Calculations on Na4ScNp3S8 (space group R-3m, rhombohedral) with DFT (r2SCAN) yield an energy above the convex hull of 14 meV atom⁻¹, a cohesive energy per atom of 4.75 eV atom⁻¹, a mass per unit volume of 4.96 g/cm^3 and a ΔH_f (incl. SOC) of -1.899 eV atom⁻¹.